Calculated properties

crystal  symmetry  theory  result
SrCaAu2Ge2  P-3m1  DFT (r2SCAN)  principal component of the electric field gradient at the strontium site -1.51 ×10²¹ V/m²; η of the EFG at Sr 0.00; size of the Sr NMR quadrupolar coupling CQ 11.1 MHz; highest Sr NQR frequency 1.86 MHz; principal component of the electric field gradient at the calcium site 0.00 ×10²¹ V/m²
SrCaRhSi  R3m  r2SCAN+rVV10  principal component of the electric field gradient at the strontium site -3.83 ×10²¹ V/m²; η of the EFG at Sr 0.00; size of the Sr NMR quadrupolar coupling CQ 28.3 MHz; highest Sr NQR frequency 4.71 MHz; principal component of the electric field gradient at the calcium site -0.16 ×10²¹ V/m²; η of the EFG at Ca 0.00
SrHfTaIr2  I-4m2  DFT (r2SCAN)  principal component of the electric field gradient at the tantalum site 21.2 ×10²¹ V/m²; η of the EFG at Ta 0.00; size of the Ta NMR quadrupolar coupling CQ 1629 MHz; highest Ta NQR frequency 349 MHz
ZnGe2Cl6  C2/c  r2SCAN+rVV10  principal component of the electric field gradient at the zinc site -1.21 ×10²¹ V/m²; η of the EFG at Zn 0.93; size of the Zn NMR quadrupolar coupling CQ 3.57 MHz; highest Zn NQR frequency 0.955 MHz; principal component of the electric field gradient at the germanium site -10.2 ×10²¹ V/m²; η of the EFG at Ge 0.25